## Mn2GeTe2F2 (P-4m2, tetragonal)
r²SCAN results
average QTAIM atomic volume of Mn: 12.3 Å³
average QTAIM atomic volume of Ge: 23.5 Å³
average QTAIM atomic volume of Te: 34.9 Å³
average QTAIM atomic volume of F: 11.9 Å³

## La2SiO4Te (Pbcm, orthorhombic), T = 600 K
r²SCAN results
κ_lat: 1.4 W/(m K)
lattice thermal conductivity without isotope scattering: 1.4 W/(m K)
κ_L at 100 nm grain size: 1.3 W/(m K)
lattice thermal diffusivity: 0.62 mm²/s
constant-volume heat capacity: 2.26 MJ/(m³ K)
heat-capacity-weighted anharmonic linewidth (% of frequency): 3.4